Calculated properties

PET-MAD-S 1.6+D3(BJ) (machine-learned potential) run on Al6P4SbAs (Cm) finished: volume of the conventional unit cell (24 atoms) = 526.2 Å³
PET-OMat-S+D3(BJ) (machine-learned potential) run on GeSiP2 (P3m1, no. 156) finished: volume of the conventional unit cell = 91.25 Å³, number of formula units Z = 1, volume per atom = 22.81 Å³
PBEsol run on LiVOsGe (F-43m, no. 216) finished: volume of the conventional unit cell (16 atoms) = 206.5 Å³
HSE06 run on AgIn(CO3)2 (R-3, no. 148) finished: volume of the conventional unit cell (hexagonal axes, 30 atoms) = 361.2 Å³
r²SCAN run on GeIrO4 (Cmmm, no. 65) finished: volume of the conventional unit cell (Z = 2) = 121.1 Å³
LDA run on Ba2HfGeO6 (P4/mmm, no. 123) finished: volume of the conventional unit cell (Z = 1) = 129.6 Å³
r²SCAN+rVV10 run on Ni2CuGa (P4/mmm, no. 123) finished: volume of the conventional unit cell (Z = 1) = 44.77 Å³
r²SCAN+rVV10 run on CoTiW2S6 (Cmcm, no. 63) finished: volume of the conventional unit cell = 651.6 Å³, number of atoms in the cell = 40
r²SCAN run on HfZr3 (Pmm2) finished: volume of the conventional unit cell = 92.88 Å³, number of atoms in the cell = 4
r²SCAN run on Co2VSi (Fm-3m) finished: volume of the conventional unit cell (Z = 4) = 178.6 Å³, volume per atom = 11.16 Å³
r²SCAN run on HfZr2SiO8 (Pmmm, no. 47) finished: volume of the conventional unit cell = 139.0 Å³, number of atoms in the cell = 12
EAM (force field) run on CoPt2Cu (Pmmm, no. 47) finished: volume of the conventional unit cell = 51.36 Å³, number of formula units Z = 1
r²SCAN run on Ti4Mo2Si5 (Ibam) finished: volume of the conventional unit cell (44 atoms) = 638.0 Å³
LDA run on Pb4HfZr3S12 (Pm, no. 6) finished: volume of the conventional unit cell = 443.9 Å³, number of formula units Z = 1
CHGNet 0.3.0 (machine-learned potential) run on K2PtC2 (P-3m1, no. 164) finished: volume of the conventional unit cell (5 atoms) = 120.8 Å³
r²SCAN+rVV10 run on Ti2NbSi2 (P4/mbm, no. 127) finished: volume of the conventional unit cell (10 atoms) = 152.5 Å³
B3LYP+SOC run on indium vanadate (InVO4) (I4_1/amd, no. 141) finished: volume of the conventional unit cell = 299.7 Å³, number of formula units Z = 4
r²SCAN+D3(BJ) run on Cd6SSe5 (P3m1, no. 156) finished: volume of the conventional unit cell = 333.7 Å³, number of formula units Z = 1, volume per atom = 27.81 Å³
r²SCAN+U run on LiMn3O6 (C2/m, no. 12) finished: volume of the conventional unit cell (20 atoms) = 214.4 Å³
PBEsol run on CuPt-ordered InGaSb2 (R3m, no. 160) finished: volume of the conventional unit cell (hexagonal axes) = 376.7 Å³, number of atoms in the cell = 12
r²SCAN run on Li2InAlSSe3 (P1) finished: volume of the conventional unit cell (8 atoms) = 190.0 Å³, volume per atom = 23.75 Å³
r²SCAN run on InAlTe3 (Cc, no. 9) finished: volume of the conventional unit cell = 701.2 Å³, number of formula units Z = 4
PBEsol run on Ra2SrAl2As4 (C2/m, no. 12) finished: volume of the conventional unit cell (Z = 2) = 512.9 Å³
SevenNet-l3i5 (machine-learned potential) run on TaNb2IrNi2 (I4/mmm, no. 139) (remark: doubtful: it relaxed to a cell whose proportions differ from the given one's by over 8%) finished: volume of the conventional unit cell (Z = 4) = 366.4 Å³, volume per atom = 15.27 Å³
r²SCAN+rVV10 run on Rb2W(O2)4 (P2_1/c, no. 14) finished: volume of the conventional unit cell (44 atoms) = 681.1 Å³
HSE06 run on B2 ScCo finished: volume of the conventional unit cell (2 atoms) = 33.41 Å³, volume per atom = 16.71 Å³
r²SCAN+rVV10 run on Fr2TlInCl6 (Fm-3m) finished: volume of the conventional unit cell = 1337 Å³, number of formula units Z = 4, volume per atom = 33.42 Å³
r²SCANh run on manganese(III) oxide (Mn2O3) (Pbca, no. 61) finished: volume of the conventional unit cell = 829.6 Å³, number of atoms in the cell = 80
r²SCAN run on Hf5Fe4Ga (P4/mmm, no. 123) (remark: doubtful) finished: volume of the conventional unit cell (Z = 1) = 161.1 Å³, volume per atom = 16.11 Å³
r²SCAN run on Mn6Ru6Ga3Ge (R-3m, no. 166) finished: volume of the conventional unit cell (hexagonal axes) = 644.2 Å³, number of formula units Z = 3, volume per atom = 13.42 Å³
PBEsol run on CsNbWO6 (Imma, no. 74) finished: volume of the conventional unit cell = 560.7 Å³, number of formula units Z = 4
PBEsol run on Pb4SnS3Se2 (I4mm, no. 107) finished: volume of the conventional unit cell (Z = 2) = 526.1 Å³